With r2SCAN, we obtain for USeF in P-6m2 a magnetic moment per atom of 1.00 Bohr magnetons per atom.
Calculations on Al8C3N4 in R-3m with r²SCAN+SOC (remark: The undoped crystal's own electrons and holes change the coefficient by 10 μV/K or more up to 10²¹ per cm³ at 300 K, up to 10²¹ at 600 K and up to 10²¹ at 900 K, and the second set's often at heavier doping and lower temperature too. Those values, of which some even have their sign reversed, hang on the overlap, and on giving electrons and holes the same relaxation time. r2SCAN can close a real gap. HSE06 gives these bands no gap) yield an undoped thermopower at 300 K with ∇T along a of 0 μV/K, an undoped thermopower at 600 K with ∇T along a of -1 μV/K and an undoped thermopower at 900 K with ∇T along a of -3 μV/K.
With r²SCAN with HSE06 band edges, we obtain for an aluminum dopant on a magnesium site in calcium magnesium nitride (CaMg₂N₂) in P3̄m1, #164 (in the growth regime where the defect forms most readily) a formation energy at the VBM for charge state +1 of -1.75 eV and a formation energy at the VBM for charge state 0 of 1.49 eV.
With r2SCAN, we obtain for a disordered solid solution of Cr₀.₂₅Fe₀.₇₅B₄ in Pnnm, #58 an average sphere-integrated spin moment magnitude per Cr atom of 0.39 Bohr magnetons and an average sphere-integrated spin moment magnitude per Fe atom of 0.10 Bohr magnetons.
With r²SCAN+rVV10, we obtain for silver neptunium iodide (AgNp₂I₈) in C2/m, #12 an Ag 4d contribution to N(EF) in states per eV per Ag atom of 0.18, a Np 6d contribution to N(EF) in states per eV per Np atom of 0.027, a Np 5f contribution to N(EF) in states per eV per Np atom of 0.90 and an I 5p contribution to N(EF) in states per eV per I atom of 0.20.
Calculations on thallium indium tantalum chloride (TlIn₂TaCl₈) in P1̄, #2 with r²SCAN+rVV10 yield a 5d-projected electron count per Ta site in the occupied bands of 3.3, a 3p-projected electron count per Cl site in the occupied bands of 5.3 and a band center ε_3p − E_VBM of occupied Cl states of -3.42 eV.
Calculations on D0a TaNi₃ with PBEsol yield an E_form of -0.38 eV/atom.
Calculations on wolframite-type NiWO₄ (-0.75% isotropic strain within the (010) plane) with PBEsol (remark: not the ground state) yield a lowest zone-center optical phonon frequency (negative if imaginary) of 99.18 cm^-1.
Calculations on BaB₂O₃(OH)₂ in P2/c, #13 with r2SCAN yield a 2p-projected electron count per O site in the occupied bands of 5.0 and a band center ε_2p − E_VBM of occupied O states of -3.45 eV.
Calculations on Ti2GaGe3 in Pm with r2SCAN yield an electronic DOS in a window of about ±0.4 eV centered on the Fermi energy of 0.330 states/eV per atom.
Calculations on zirconium manganese carbide (ZrMnC) in P6̄2m, #189 with r2SCAN yield a magnetic moment per atom of 0.86 Bohr magnetons per atom.
Calculations on BiScGeO₅ in C2/c, #15 with r2SCAN (remark: has imaginary modes) yield an electronic part of the relative permittivity (εel) of 4.67, an optical refractive index of 2.16, a refractive index anisotropy (Δn) of 0.048, a normal-incidence reflectivity from ε∞ of 0.135, an αel of 13.9 Å³ per formula unit and a largest ωLO among the polar modes of 809 cm^-1.
With PBEsol, we obtain for AcHgO₆I in P312, #149 (+3% biaxial strain parallel to (0001), zero out-of-plane strain) (remark: doubtful) a relative permittivity εr (electronic contribution, averaged over directions) of 4.358 and a zero-frequency electronic refractive index (directional average) of 2.087.
With HSE12s, we obtain for intermetallic Mn₂CoNi₄ in Imm2, #44 a magnetic moment per atom of 1.88 Bohr magnetons per atom.
Calculations on KZn₄(BO₃)₃ in P2/c, #13 with r2SCAN yield an average Bader volume per K atom of 21.7 Å³, an average Bader volume per Zn atom of 10.7 Å³, an average Bader volume per B atom of 1.6 Å³ and an average Bader volume per O atom of 16.1 Å³.
Calculations on hafnium nickel telluride (Hf₂Ni₉Te) in P4/mmm, #123 with r2SCAN yield an unscreened plasma frequency of 2.18 eV, an RMS Fermi velocity of 2.61 ×10⁵ m/s, a ρ0λ product of 30.1 ×10⁻¹⁶ Ω m², a ħω_p,min of 0.64 eV, a highest plasma frequency ωp in any direction of 2.63 eV and an electrical resistivity times electron mean free path (ρ·λ) for transport along the best axis of 20.9 ×10⁻¹⁶ Ω m².
With r2SCAN, we obtain for tetragonal MoGe₂ a maximum phonon frequency of 295 cm^-1, a first moment of the normalized phonon density of states of 188 cm^-1, a TD derived from the average phonon frequency of 361 K, a maximum phonon gap of 0 cm^-1, a zero-point energy correction of 35.0 meV atom⁻¹ and a specific heat at constant volume at 298 K of 0.289 J g⁻¹ K⁻¹.
Calculations on BaCa2Te3 in P-3m1 (at 600 K) with r²SCAN+rVV10 yield a κ_lat of 2.0 W/(m·K), a lattice thermal conductivity κl in the absence of isotopic disorder of 2.1 W/(m·K), a κL at 100 nm grain size of 1.6 W/(m·K), a phonon thermal diffusivity of 1.8 mm²/s, a volumetric heat capacity at constant volume of 1.16 MJ/(m³ K) and a heat-capacity-weighted anharmonic phonon linewidth as a percentage of frequency of 3.7.
Calculations on the orthorhombic YF₃(010)/tetragonal InGaSb₂(100) [zincblende (110)] interface with r²SCAN+rVV10 yield an interfacial work of separation of 0.350 J m-2, a shortest film–substrate distance of 2.53 Å and an interface dipole of -0.115 eV.
Calculations on a chlorine-site vacancy in Au(SeO₃)Cl in P1̄, #2 (on the 2i (0.27, 0.2, 0.43) site) with r²SCAN+rVV10 with HSE06 band edges (remark: further charges may be stable) yield an ε(0/1+) − Ev of 0.91 eV and an Ec − ε(0/1+) of 1.85 eV.
With HSE06+SOC, we obtain for mobile electrons in Al₂GeO₄ in Ama2, #40 a Seebeck coefficient S at T = 300 K and doping concentration 1e+18 cm⁻³ of -504 μV/K, a Seebeck coefficient S at T = 300 K and doping concentration 1e+19 cm⁻³ of -310 μV/K, a Seebeck coefficient S at T = 300 K and doping concentration 1e+20 cm⁻³ of -155 μV/K and a Seebeck coefficient S at T = 300 K and doping concentration 1e+21 cm⁻³ of -70 μV/K.
Calculations on chromium platinum germanide (Cr₂Pt₉Ge) in P4/mmm, #123 with r²SCAN+SOC yield a total spin magnetisation (μ₀M_spin) of 0.42 T.
Calculations on a selenium-site vacancy in Sr₂Ge₂Se₅ in P2₁/c, #14 (crystallographic site 4e, x/a = 0.1, y/b = 0.09, z/c = 0.94) with HSE06 (remark: further charges may be stable) yield an ε(1+/2+) − Ev of 0.38 eV, an Ec − ε(1+/2+) of 1.76 eV, an ε(0/1+) − Ev of 0.53 eV, an Ec − ε(0/1+) of 1.61 eV, an ε(2-/0) − Ev of 1.92 eV and an Ec − ε(2-/0) of 0.23 eV.
Calculations on CaAgAu2 in P4/mmm with r2SCAN yield a ρ × λ (worst axis) of 15.9 ×10⁻¹⁶ Ω m².
Calculations on NaLaPo₂ in R3̄m, #166 with r²SCAN+rVV10 yield a nearest-neighbour bond length d(La–Po) of 3.30 Å and a nearest-neighbour bond length d(Na–Po) of 3.32 Å.
With r²SCAN+SOC, we obtain for valence-band holes in intermetallic SmMgGa in P6̄2m, #189 (remark: The undoped crystal's own electrons and holes change the coefficient by 10 μV/K or more up to 10²⁰ per cm³ at 300 K, up to 10²¹ at 600 K and up to 10²¹ at 900 K, and the second set's often at heavier doping and lower temperature too. Those values, of which some even have their sign reversed, hang on the overlap, and on giving electrons and holes the same relaxation time. r2SCAN can close a real gap. In the DFT code and without spin-orbit coupling, HSE06 gives these bands no gap) a Seebeck coefficient S at T = 600 K and doping concentration 1e+18 cm⁻³ of -37 μV/K, a Seebeck coefficient S at T = 600 K and doping concentration 1e+19 cm⁻³ of -36 μV/K, a Seebeck coefficient S at T = 600 K and doping concentration 1e+20 cm⁻³ of -27 μV/K and a Seebeck coefficient S at T = 600 K and doping concentration 1e+21 cm⁻³ of 43 μV/K.
With r²SCAN+U, we obtain for cerium chromium titanium oxide (CeCrTiO₆) in P4₂nm, #102 an effective density of states at the valence band edge at 300 K of 2.6e+20 per cm³, a splitting between the top valence band and the next same-spin band of 0.00 eV and a depth of the opposite-spin valence-band top below the VBM of 0.17 eV.
With HSE06+SOC, we obtain for mobile electrons in cesium ytterbium bromide (CsYbBr₃) in Pm3̄m, #221 a (S²σ/τ)_max at T = 600 K subject to abs(S) ≥ 100 μV/K of 6.7 ×10¹⁰ W/(m K² s) and a (S²σ/τ)_max at T = 900 K subject to abs(S) ≥ 100 μV/K of 15 ×10¹⁰ W/(m K² s).
With r²SCAN+rVV10, we obtain for C₆H₅NO₅S in P1̄, #2 a m*_DOS (electrons) of 13 m0, an electron effective density of states (Nc) at 300 K of 1.1e+21 per cm³, a CB1–CB2 separation of 0.15 eV, a hole effective mass mp* of 25 m0, a density of states effective mass of holes of 20 m0 and an effective density of states at the valence band edge at 300 K of 2.2e+21 per cm³.
Calculations on intermetallic LaGdNi₄Ga₂ in P6̄m2, #187 (pressurized to 4 GPa) with PBEsol yield a magnetic moment per atom of 0.88 Bohr magnetons per atom.
With r2SCAN, we obtain for lanthanum ruthenium iridium phosphide (La₂RuIr₃P₄) in P4̄m2, #115 a rigidity modulus of 93.5 GPa, a Young's modulus (Y) of 239 GPa, a Poisson ratio of 0.28, a volumetric mass density of 10.5 g/cm3, a modulus of hydrostatic compression of 180 GPa and an A^U of 0.02.
With r2SCAN, we obtain for intermetallic Sr₂NiAu in Amm2, #38 an elastic stiffness constant C44 of 24.5 GPa, an elastic stiffness constant C55 of 23.1 GPa and an elastic stiffness constant C66 of 23.4 GPa.